Simulation summary

Co2Al2Sn [P-3m1], on the lattice of Co2Al2Ge by HSE06 => theoretical E_g 0.00 eV
La3ZnGa [Cmcm] by r2SCAN => V/N 28.9 A^3/atom